When HfCoRuGa (space group F-43m) is calculated with r²SCAN, the plasma frequency is 1.31 eV, the Fermi-surface rms average of v_F is 3.34 ×10⁵ m/s and the ρ_0λ product is 109 ×10⁻¹⁶ Ω m².